Calculated properties

When monoclinic cesium copper protactinium sulfide Cs2Cu2PaS4 (C2/m, monoclinic) is calculated with r²SCAN+rVV10 shifted to the HSE06 gap, the theoretical absorption threshold measured from the band-gap energy is 0.22 eV, the direct optical absorption onset E_onset at 10 μm⁻¹ is 1.75 eV and the ideal solar cell efficiency η (thickness L = 0.5 μm, direct absorption) is 26.4 %.